First-principles data

L12 CrPt3
functional: vdW-DF-cx
electronic density of states near the Fermi level (within about 0.2 eV): 1.214 states/eV per atom
average Fermi velocity: 2.949 10⁵ m/s
electron spin polarization in an energy window around E_F: 57.54 %
Voigt–Reuss–Hill shear modulus: 110.5 GPa
Young's modulus (Voigt–Reuss–Hill average): 291.2 GPa
elastic stiffness coefficient c11: 372.5 GPa

rock-salt VN [Fm-3m]
functional: r²SCAN-L
electronic density of states near the Fermi level (within about 0.2 eV): 0.866 states/eV per atom
average Fermi velocity: 4.143 10⁵ m/s

LaPtSi [I41md], -1.5% biaxial strain in the (001) plane
functional: r²SCAN+SOC
electronic density of states near the Fermi level (within about 0.2 eV): 0.554 states/eV per atom
mean biaxial stress (tension positive): -2.492 GPa

Ag2In [Pnma], (0 1 0) face, 6.3 Å film
functional: HSE
remark: doubtful
electronic density of states near the Fermi level (within about 0.2 eV): 0.284 states/eV per atom

C3Hf5SiTa [P3m1]
functional: r²SCAN+rVV10
electronic density of states near the Fermi level (within about 0.2 eV): 0.424 states/eV per atom

SSe3Te2Ti3 [P3m1]
functional: LDA
electronic density of states near the Fermi level (within about 0.2 eV): 0.403 states/eV per atom

CaNRh [P4/mmm], (1 1 0) face, 5.0 Å film
functional: r²SCAN+SOC
electronic density of states near the Fermi level (within about 0.2 eV): 0.335 states/eV per atom

BaPPt2 [I41/amd]
functional: r²SCAN+SOC
electronic density of states near the Fermi level (within about 0.2 eV): 0.329 states/eV per atom

Ni2Si2Zr [I4/mmm], +6.75% shear strain between [100] and [001]
functional: LDA
electronic density of states near the Fermi level (within about 0.2 eV): 0.576 states/eV per atom

CaHfIr2Al [I-4m2]
functional: WC
electronic density of states near the Fermi level (within about 0.2 eV): 0.494 states/eV per atom

In2SSb2SeTe4 [P2/m]
functional: rVV10
electronic density of states near the Fermi level (within about 0.2 eV): 0.354 states/eV per atom
Voigt–Reuss–Hill shear modulus: 14.87 GPa
Young's modulus (Voigt–Reuss–Hill average): 39.20 GPa
Poisson's ratio (Voigt–Reuss–Hill average): 0.318

Se2SnTe2Ti [P2/m]
functional: MGGAC
electronic density of states near the Fermi level (within about 0.2 eV): 0.344 states/eV per atom

CaNiSn [P4/nmm], -2% uniaxial strain along [001]
functional: r²SCAN
electronic density of states near the Fermi level (within about 0.2 eV): 0.700 states/eV per atom
total energy per atom referenced to zero strain: 2.626 meV atom⁻¹
axial stress under uniaxial loading (tensile positive): -1.721 GPa

Al4NAs3 [Pmm2]
functional: GGA-PBEsol
electronic density of states near the Fermi level (within about 0.2 eV): 0.044 states/eV per atom

La2NiSi2Zn [Pmm2]
functional: HISS
electronic density of states near the Fermi level (within about 0.2 eV): 0.425 states/eV per atom

Ge2NiPd2Ru [P-4m2]
functional: r²SCAN+rVV10
electronic density of states near the Fermi level (within about 0.2 eV): 0.732 states/eV per atom

Mo3V [Fm-3m], at 7.5 GPa
functional: LDA
electronic density of states near the Fermi level (within about 0.2 eV): 0.536 states/eV per atom
average Fermi velocity: 6.480 10⁵ m/s

CaGe3V [P63/mmc], (10-10) face, 10.6 Å film
functional: LDA
electronic density of states near the Fermi level (within about 0.2 eV): 0.370 states/eV per atom

MgSb2 [Immm]
functional: HSEsol+SOC
electronic density of states near the Fermi level (within about 0.2 eV): 0.282 states/eV per atom

GaTa3 [Pm-3n]
functional: MS-B86bl
electronic density of states near the Fermi level (within about 0.2 eV): 1.305 states/eV per atom

OTi4 [Pm-3m], on the lattice of Zr4O
functional: WC
electronic density of states near the Fermi level (within about 0.2 eV): 1.137 states/eV per atom

MgLaNi2Al2 [P-3m1]
functional: vdW-DF-cx
electronic density of states near the Fermi level (within about 0.2 eV): 0.665 states/eV per atom

S2Sn3Te4 [P3m1]
functional: rVV10
electronic density of states near the Fermi level (within about 0.2 eV): 0.625 states/eV per atom

GeMn3 [Pm-3m], -3% uniaxial strain along [001]
functional: TM
electronic density of states near the Fermi level (within about 0.2 eV): 1.002 states/eV per atom
average Fermi velocity: 2.092 10⁵ m/s
electron spin polarization in an energy window around E_F: 39.71 %
largest local magnetic moment (spin contribution): 1.842 μ_B
measured: unstrained GeMn3 (hexagonal, P63/mmc): ordered moment 2 μB (for Mn, neutron diffraction)